{"compound": "La4MgTi3O12 (100)", "space_group": "P-1", "method": "DFT (r2SCAN)", "surface energy [J/m2]": 1.28}
{"compound": "CdBeS2", "space_group": "I-42d", "system": "point defect F_S", "method": "r2SCAN with HSE06 band edges", "remark": "further charges may be stable", "emission linewidth at 300 K for hole capture by the -1 charge state [eV]": 0.42}